Bi14O16(SeO4)5 (space group C2)
functional: r2SCAN
remark: signs depend on the cell's orientation
d14: 1.9 pC/N
d16: 7.7 pC/N
d21: -2.5 pC/N
d22: 8.0 pC/N
d23: -3.3 pC/N
d25: 6.0 pC/N

CuCr4TiSe8 (space group F-43m)
functional: r2SCAN+U and HSE06
remark: signs depend on the cell's orientation
d14: 7.8 pC/N

CaInVF6 (space group P312)
functional: r2SCAN+U and HSE06
remark: signs depend on the cell's orientation
d14: 24.2 pC/N
d22: -30.9 pC/N

AgCrP2Se6 (space group C2, monoclinic)
functional: r2SCAN+rVV10 and PBEsol+U
remark: signs depend on the cell's orientation
d34: 2.2 pC/N
d36: 0.0 pC/N

CaLaMnCrO6 (space group Pc, monoclinic)
functional: r2SCAN+U and HSE06
remark: signs depend on the cell's orientation
d31: -0.2 pC/N
d32: 0.2 pC/N
d33: 0.1 pC/N
d35: -0.5 pC/N

YInTeSe (space group R3m, rhombohedral)
functional: r2SCAN+rVV10 and r2SCAN
remark: signs depend on the cell's orientation
d15: 26.2 pC/N
d22: -1.7 pC/N
d31: 10.0 pC/N
d33: 10.1 pC/N

IrAsS (space group Pca21)
functional: r2SCAN
remark: signs depend on the cell's orientation
d15: -0.8 pC/N
d24: 0.4 pC/N
d31: -0.1 pC/N
d32: 0.4 pC/N
d33: 0.2 pC/N

gallium monosulfide (space group P-6m2, hexagonal)
functional: r2SCAN+rVV10 and r2SCAN
remark: signs depend on the cell's orientation
d22: 1.6 pC/N